Simulation summary

## VCdBr4 (space group C2/m)
r2SCAN+U+rVV10 results
conduction-band effective mass along b: 0.33 m₀
electron mass 10° off the c-axis: 0.34 m₀
me* at 10° from the (100) plane normal: 0.51 m₀

## Ba2BS6 (space group P21/c)
r2SCAN+rVV10 results
conduction-band effective mass along b: 1.9 m₀
electron m* at 2° relative to the a axis: 9.7 m₀
electron effective mass me* at 2° from the (001) normal: 22 m₀

## BaAgMgF6 (space group C2/m)
DFT-r2SCAN results
conduction-band effective mass along b: 7.5 m₀

## NdH2Br (space group R-3m)
r2SCAN+rVV10 results
electron effective mass in the ab plane: 0.71 m₀
electron effective mass along c: 1.3 m₀

## BaRh2(SeO3)4 (space group P2/c)
DFT-r2SCAN results
electron mass 11° off the c-axis: 1.1 m₀
conduction-band effective mass along b: 2.0 m₀
me* at 11° from the (100) plane normal: 7.3 m₀

## Bi2Au3RbCs2 (space group R-3m)
r2SCAN+rVV10 results
electron effective mass in the ab plane: 0.32 m₀
electron effective mass along c: 1.2 m₀

## C12H10Br2Te (space group I41)
r2SCAN+rVV10 results
electron effective mass in the ab plane: 2.1 m₀
electron effective mass along c: 8.7 m₀

## ZnMn3O7·3H2O (space group R-3)
r2SCAN+U+rVV10 results
electron effective mass in the ab plane: 2.2 m₀
electron effective mass along c: 13 m₀

## Ca2AsBr (space group C2/c)
r2SCAN+rVV10 results
conduction-band effective mass along b: 0.44 m₀
electron mass 12° off the c-axis: 0.45 m₀
me* at 12° from the (100) plane normal: 0.47 m₀

## ScSeI (space group Pmmn)
r2SCAN+rVV10 results
electron mass parallel to the a-axis: 1.2 m₀
conduction-band effective mass along b: 1.3 m₀
electron effective mass along c: 4.0 m₀

## C2H10N2Nd2O16S4 (space group P-1)
r2SCAN+rVV10 results
me* at 13° from the (100) plane normal: 2.3 m₀
effective electron mass along a direction 11° from [010]: 4.3 m₀

## C6H12K2MnN8O16 (space group P-1)
r2SCAN+U+rVV10 results
me* at 7° from the (100) plane normal: 3.9 m₀
effective electron mass along a direction 18° from [010]: 9.1 m₀
electron mass 13° off the c-axis: 18 m₀